Calculated properties

Task: estimate the r²SCAN+rVV10 result for calcium diazide in Fddd.
Answer: magnetic moment 0.00 μB/formula unit

Q: What does r²SCAN give for Li2MgPd2As2 in R-3m?
A: The magnetic moment is 0.00 μB/formula unit.

Q: What does PBE give for GeTa2O6 in C2/c?
A: The magnetic moment is 0.00 μB/formula unit.

Task: estimate the r²SCAN result for MnPt3Cu4 intermetallic in Immm (remark: the magnetic order is undecided).
Answer: magnetic moment 0.00 μB/formula unit